DFT results

compound  space group  system  theory  remark  result  measured
InSnSe  P-3m1  -  r²SCAN+rVV10  -  energy above hull 86 meV/atom; cohesive energy 3.30 eV/atom; states at Fermi level 0.07 per eV per atom; unenhanced Sommerfeld coefficient 0.48 mJ/(mol K²); density 5.49 g/cm³; formation energy with spin-orbit coupling -0.363 eV/atom  -
monoclinic Ta₂NbN₃ (tantalum niobium nitride)  Cm, No. 8  -  PBEsol+DMFT  -  electronic heat capacity coefficient γ 0.480 mJ/(mol K²)  -
orthorhombic Li-Ca-Ag compound LiCa₄Ag₃  Pmm2, No. 25  -  DFT-r2SCAN  -  energy above hull 21 meV/atom; cohesive energy 2.54 eV/atom; states at Fermi level 0.60 per eV per atom; unenhanced Sommerfeld coefficient 11.36 mJ/(mol K²); density 3.68 g/cm³  -
orthorhombic MgCoAs (magnesium cobalt arsenide)  Pnma, No. 62  -  PBEsol+DMFT  -  electronic heat capacity coefficient γ 7.698 mJ/(mol K²)  -
tetragonal Ti-Co-Cu compound Ti₄CoCu  P4/mmm, No. 123  (110) biaxial strain, ε = +1%  PBEsol+DMFT  -  electronic heat capacity coefficient γ 13.746 mJ/(mol K²)  -
tetragonal La₆Fe₉Al₄As (lanthanum iron aluminum arsenide)  I4/mcm, No. 140  -  DFT-r2SCAN  -  energy above hull 53 meV/atom; cohesive energy 4.46 eV/atom; states at Fermi level 0.80 per eV per atom; unenhanced Sommerfeld coefficient 38.0 mJ/(mol K²); density 6.22 g/cm³  -
tetragonal Sr-Pd-Cu-Sn compound Sr₂PdCu₃Sn₄  P-4m2, No. 115  -  DFT-r2SCAN  -  energy above hull 31 meV/atom; cohesive energy 3.68 eV/atom; states at Fermi level 0.42 per eV per atom; unenhanced Sommerfeld coefficient 9.8 mJ/(mol K²); density 7.00 g/cm³; formation energy with spin-orbit coupling -0.441 eV/atom  -
tetragonal Sc-Nb-Zn compound Sc₂NbZn  P4/mmm, No. 123  -  PBEsol+DMFT  -  electronic heat capacity coefficient γ 9.736 mJ/(mol K²)  -
BaMo2TeO9  P21  -  DFT-r2SCAN  -  isochoric heat capacity (50 K) 57 J/(mol K); isochoric heat capacity (100 K) 121 J/(mol K); isochoric heat capacity (200 K) 200 J/(mol K); isochoric heat capacity (298 K) 244 J/(mol K); isochoric heat capacity (600 K) 296 J/(mol K); isochoric heat capacity (1000 K) 313 J/(mol K)  -
tetragonal DyCo₂Ge₂ (dysprosium cobalt germanide)  I4/mmm, No. 139  -  PBEsol+DMFT  -  electronic heat capacity coefficient γ 9.525 mJ/(mol K²)  -
CaF2  Fm-3m  -  DFT-r2SCAN  -  vibrational entropy (50 K) 2.4 J/(mol K); vibrational entropy (100 K) 13.8 J/(mol K); vibrational entropy (200 K) 43.5 J/(mol K); vibrational entropy (298 K) 67.8 J/(mol K); vibrational entropy (600 K) 116.4 J/(mol K); vibrational entropy (1000 K) 153.9 J/(mol K)  standard entropy 68.87 J/(mol K) (fluorite, 298 K)
YNi3P2  C2/m  -  DFT-r2SCAN  -  energy above hull 9 meV/atom; cohesive energy 5.13 eV/atom; states at Fermi level 0.50 per eV per atom; unenhanced Sommerfeld coefficient 7.02 mJ/(mol K²); density 6.79 g/cm³  -
molybdenum-titanium-silicon metallic glass (72 at.% Mo, 16 at.% Ti and 12 at.% Si)  -  -  DFT-r2SCAN  a learned potential made the glass  vibrational entropy at 300 K 3.72 k_B per atom; zero-point energy 35.5 meV/atom  -
tetragonal YNi₄Ge₂ (yttrium nickel germanide)  P4₂/mnm, No. 136  -  DFT-r2SCAN  -  energy above hull 28 meV/atom; cohesive energy 4.87 eV/atom; states at Fermi level 0.82 per eV per atom; unenhanced Sommerfeld coefficient 13.51 mJ/(mol K²); density 7.99 g/cm³  -
rhombohedral Ta-Cr-Fe compound Ta₂CrFe₃  R-3m, No. 166  -  DFT-r2SCAN  -  energy above hull 38 meV/atom; cohesive energy 5.60 eV/atom; states at Fermi level 0.74 per eV per atom; unenhanced Sommerfeld coefficient 10.50 mJ/(mol K²); density 12.02 g/cm³; formation energy with spin-orbit coupling -0.040 eV/atom  -
Tl2SnO3  Pnma  -  DFT-r2SCAN  -  vibrational entropy (50 K) 37.8 J/(mol K); vibrational entropy (100 K) 79.8 J/(mol K); vibrational entropy (200 K) 144.0 J/(mol K); vibrational entropy (298 K) 192.0 J/(mol K); vibrational entropy (600 K) 288.0 J/(mol K); vibrational entropy (1000 K) 362.4 J/(mol K)  -